DFT results

AlHg2AgS4 (space group I-42m, #121), nickel substitutional on aluminum / r2SCAN with HSE06 band edges (remark: further charges may be stable) / number of unpaired electrons per defect of charge 0 3 / number of unpaired electrons per defect of charge -1 2
NbS4I (space group C2/c, #15) / r2SCAN+rVV10 / real part of the dielectric function at 633 nm 5.1 / imaginary permittivity ε″ at 633 nm 1.5
Li2MgSiTe4 (space group Pc) / DFT (r2SCAN) / total magnetic moment per atom 0.0 Bohr magnetons per atom
I4/mmm Na2HgO2 (001)/C2/c BiVO4 (010) interface / r2SCAN+rVV10 with HSE06 band edges / valence band offset (film relative to the substrate) 1.99 eV / conduction band offset (film relative to the substrate) 1.64 eV
Zr2YB6 (space group P6/mmm, #191) / optB86b-vdW / electronic density of states near the Fermi level (within about 0.2 eV) 0.174 states/eV per atom
ordered CsSr0.5Ca0.5Br3 (space group Fm-3m, #225) / r2SCAN+rVV10 shifted to the HSE06 gap / long-wavelength limit of the optical refractive index n∞ 1.71 / ε∞ 2.91 / optical constant n at 589 nm 1.73 / Abbe number (νd) 35 / direct optical absorption onset E_onset at 1 μm⁻¹ 5.82 eV / computed onset energy in excess of the band gap Eg 0.26 eV
CuAuLaCa (space group F-43m, #216), yttrium substitutional on calcium, 1 out of 8 / DFT (r2SCAN) / substitutional energy -0.1 eV
Sr3OS2 (space group P-3m1, #164) / SevenNet-0 (machine-learned potential) / min. optical phonon freq. at Γ (imag. as negative) 74.33 cm⁻¹
HgP2 (space group Pna21, #33), electrons / HSE06 with spin–orbit coupling / Seebeck coefficient (1e+18 cm⁻³ doping, 600 K) -655 μV/K / Seebeck coefficient (1e+19 cm⁻³ doping, 600 K) -457 μV/K / Seebeck coefficient (1e+20 cm⁻³ doping, 600 K) -266 μV/K / Seebeck coefficient (1e+21 cm⁻³ doping, 600 K) -107 μV/K
Ti3PbBaO8 (space group Cm, #8) / hybrid DFT (HSE06) / average nearest-neighbor distance around Pb (CN = 3) 2.252 Å / average nearest-neighbor distance around Ba (CN = 3) 2.587 Å
Zr2TiInN (space group P4/mmm), (110) surface, ending in half a plane of Zr over TiInN / DFT (r2SCAN) / work function Φ 3.0 eV
MnLaAs (space group P4/nmm, #129) / BEEF-vdW / E_form -0.7 eV atom⁻¹
Rh6LaGe3Si (space group P-6m2, #187) / DFT (r2SCAN) / abs. cross section per particle volume (small sphere in water, 400–700 nm) 13 μm²/μm³ / abs. cross section per particle volume (small sphere in water, 700–1350 nm) 4.4 μm²/μm³
PuY2Cs3Te6 (space group C2/m, #12) / r2SCAN+rVV10 / shortest Y–Te bond length 3.11 Å / shortest Pu–Te bond length 3.16 Å / shortest Cs–Te bond length 3.76 Å
Cs4Au2BiP (space group Amm2) / r2SCAN+rVV10 / average electron effective mass 0.48 m₀
Pa2La2O7 (space group Fd-3m, #227) / hybrid DFT (HSE06) / computed band gap Eg 1.0 eV
CaRb2H4 (space group I4/mmm, #139) / DFT-PBEsol / harmonic average of the effective mass of holes over crystal directions 1.360 m₀
UB3H12 (space group Fm-3c, #226) / DFT (r2SCAN) / computed band gap Eg 1.4 eV
Mn2LiK3Cl9 (space group P-3m1, #164) / r2SCAN+U / plasma energy 0.91 eV / square root of the mean-square Fermi velocity 2.47 ×10⁵ m/s / electrical resistivity times electron MFP 152 ×10⁻¹⁶ Ω m² / lowest plasma frequency ωp 0.60 eV / Drude plasma energy (maximum over directions) 1.03 eV / resistivity × MFP along the best axis 121 ×10⁻¹⁶ Ω m²
HfZr3O8 (space group P1), Al on Zr's site, site 1a at 0.53 1.0 0.5 / r2SCAN with HSE06 band edges / (+1/-1) charge transition level above the VBM 1.23 eV / (+1/-1) charge transition level below the CBM 4.31 eV
C12H24N3O12Sm (space group R3, #146) / r2SCAN+rVV10 / electron density-of-states effective mass 11 m₀ / conduction band effective density of states Nc at 300 K 9.7e+20 cm^-3 / E_CB2 − E_CB1 0.00 eV / hole effective mass 15 m₀ / mdh* 11 m₀ / effective density of states in the valence band at 300 K 9.3e+20 cm^-3
RhIr5B4 (space group C2/m) / DFT (r2SCAN) / number of electrons in occupied 4d states per Rh atom 8.1 / barycentre of the filled part of the Rh 4d band referenced to the Fermi energy -3.81 eV / number of electrons in occupied 5d states per Ir atom 7.8 / barycentre of the filled part of the Ir 5d band referenced to the Fermi energy -4.02 eV / number of electrons in occupied 2p states per B atom 2.4 / barycentre of the filled part of the B 2p band referenced to the Fermi energy -5.43 eV
Cu3O2F2 (space group P21/c) / r2SCAN+U / Weiss constant θ 6.3 K
TiVWMo (space group F-43m) / DFT (r2SCAN) / optical reflectivity R at 450 nm 53 % / optical reflectivity R at 550 nm 54 % / optical reflectivity R at 633 nm 54 % / optical reflectivity R at 650 nm 54 %
Ba3SnP3 (space group P21/c) / HSE06 with spin–orbit coupling / relaxation-time-normalized electrical conductivity of the undoped crystal at 900 K 0.0019 ×10¹⁸ per Ω m s
SrAl (space group P63/mmc) / r2SCAN+rVV10 / average Bader charge of Sr 0.92 e / average Bader charge of Al -0.92 e
GaBeRbBr4 (space group P21/m, #11) / r2SCAN+rVV10 / convex hull distance ΔE_hull 47 meV/atom / E_coh 3.19 eV atom⁻¹ / density 3.93 g/cc
BeCs2Se2 (space group Cmmm, #65) / r2SCAN+rVV10 / cv at 298 K 0.264 J g⁻¹ K⁻¹
Hf2N2S (space group P-3m1, #164) / r2SCAN with spin–orbit coupling / intrinsic thermopower at 600 K with a scattering rate proportional to the density of states 248 μV/K / intrinsic thermopower at 900 K with a scattering rate proportional to the density of states 111 μV/K
TiTaRh (space group C2/m) / DFT (r2SCAN) / abs. cross section per particle volume (small sphere in water, 400–700 nm) 11 μm²/μm³ / abs. cross section per particle volume (small sphere in water, 700–1350 nm) 4.6 μm²/μm³
ZnRh2Se4 (space group Fd-3m), N on Se's site, in the growth that favours it most / r2SCAN with HSE06 band edges / energy of formation for net charge +1 with the electron chemical potential at the VBM 3.18 eV / energy of formation for net charge 0 with the electron chemical potential at the VBM 3.75 eV / energy of formation for net charge -1 with the electron chemical potential at the VBM 4.35 eV
BiAs3 (space group R-3m, #166) / r2SCAN+rVV10 / Im ε_inter at ħω = 3 eV 20 / Im ε_inter at ħω = 5 eV 8.7